Simulation summary

Calculations on Ca2La2SnO7 (calcium lanthanum tin oxide) in P21 with r²SCAN yield a unit cell volume of 358.1 Å³ and a number of atoms in the cell of 24. Calculations on the Pd-Au-Hg compound Pd2Au5Hg2 in C2/m with PET-OMAD-S (machine-learned potential) yield a volume of the unit cell (Z = 2) of 305.6 Å³.